First-principles data

At the r²SCAN+U level, IrWO6 (space group R-3) shows a conventional cell volume (hexagonal axes) of 310.8 Å³, a number of formula units Z of 3 and a volume per atom of 12.95 Å³. At the DFT (r2SCAN) level, IrRu5 (space group P-6m2) shows a conventional cell volume of 81.67 Å³ and a number of formula units Z of 1. According to optPBE-vdW, MgPtCuTl (space group F-43m) has a unit cell volume (16 atoms) of 282.7 Å³. At the DFT (r2SCAN) level, Ca2CuFeO3S (space group P4/nmm) shows a volume of the conventional unit cell (16 atoms) of 216.6 Å³. At the hybrid DFT (HSE06) level, Li2GeSe3 (space group Cmc2_1) shows a unit cell volume of 574.1 Å³ and a number of formula units Z of 4. At the DFT (r2SCAN) level, MnIrGa (space group I-4m2) shows a cell volume V (Z = 2) of 101.6 Å³. At the r²SCAN+rVV10 level, SrCo2Ge2 (space group I4/mmm) shows a cell volume V (10 atoms) of 171.7 Å³ and a volume per atom of 17.17 Å³. At the PET-OMAD-S (machine-learned potential) level, Sn (space group P-62m) shows a volume of the conventional unit cell of 236.6 Å³, a number of atoms in the cell of 9 and a volume per atom of 26.28 Å³. At the DFT (r2SCAN) level, Na6CrO4(O2)2 (space group P21/m) shows a cell volume of 415.5 Å³ and a number of atoms in the cell of 30. At the DFT (PBEsol) level, Be12Ta (space group I4/mmm) shows a conventional cell volume (26 atoms) of 222.0 Å³. According to r²SCAN+U, ilmenite AgSbO3 has a unit cell volume (hexagonal axes) of 414.3 Å³ and a number of atoms in the cell of 30. According to PBE+D3(BJ), In4PN3 (space group P-43m) has a volume of the unit cell (Z = 1) of 145.4 Å³. At the DFT (PBEsol) level, W2CoIr3 (space group R-3m) (remark: not the ground state) shows a volume of the unit cell (hexagonal axes) of 257.2 Å³, a number of atoms in the cell of 18 and a volume per atom of 14.29 Å³. According to DFT (PBEsol), Fe2Pd12ZnHg (space group I4/mmm) has a volume of the conventional unit cell of 463.4 Å³ and a number of formula units Z of 2. At the TPSS level, ErP (space group Fm-3m) (remark: not the ground state) shows a volume of the unit cell (8 atoms) of 175.9 Å³. At the hybrid DFT (HSE06) level, Cu2MnGeS2Te2 (space group Fmm2) shows a unit cell volume of 750.6 Å³ and a number of formula units Z of 4. At the DFT (r2SCAN) level, Hf2Ti3Si4 (space group P4_12_12) shows a unit cell volume of 572.0 Å³ and a number of atoms in the cell of 36. According to DFT (r2SCAN), TiIrAgCu (space group F-43m) has a volume of the conventional unit cell (16 atoms) of 233.2 Å³. According to DFT (PBEsol), AgZnVO4 (space group I-4) has a unit cell volume (14 atoms) of 209.2 Å³. At the DFT (PBE) level, Sr2HfZrO6 (space group P4/mcc) shows a volume of the unit cell of 281.6 Å³, a number of formula units Z of 2 and a volume per atom of 14.08 Å³. According to r²SCAN+rVV10, ZnSnO2 (space group P4mm) has a unit cell volume of 66.50 Å³ and a number of formula units Z of 1. According to DFT (LDA), LaZn (space group Pm-3m) has a cell volume (2 atoms) of 48.39 Å³. At the r²SCAN+U level, BeTi16V7O40 (space group P1) shows a cell volume (64 atoms) of 681.6 Å³. According to DFT (r2SCAN), Cu2ZnGeS2Se2 (space group Fmm2) has a unit cell volume of 642.6 Å³ and a number of atoms in the cell of 32. According to DFT (r2SCAN), Na3TbEr2S6 (space group C2/m) has a volume of the conventional unit cell of 536.4 Å³ and a number of atoms in the cell of 24. At the SOGGA level, Rb2CdF2I2 (space group I4/mmm) shows a volume of the conventional unit cell of 388.7 Å³ and a number of atoms in the cell of 14. According to DFT (r2SCAN), YPd2B2C (space group I4/mmm) has a volume of the unit cell (12 atoms) of 152.0 Å³ and a volume per atom of 12.67 Å³. At the MACE-MPA-0 (machine-learned potential) level, MgGaNO (space group Pca21) shows a cell volume V of 194.4 Å³, a number of formula units Z of 4 and a volume per atom of 12.15 Å³. According to DFT (PBEsol), MoSi2-type Ti2Pd has a unit cell volume of 93.08 Å³ and a number of formula units Z of 2. At the DFT (LDA) level, Pd2AuIn (space group P4/mmm) shows a cell volume (Z = 1) of 63.09 Å³ and a volume per atom of 15.77 Å³. According to DFT (r2SCAN), La4Mg (space group I4/mmm) has a unit cell volume (10 atoms) of 358.2 Å³. According to PET-OMAD-S+D3(BJ) (machine-learned potential), hexagonal ZnSe has a volume of the unit cell (Z = 2) of 86.69 Å³.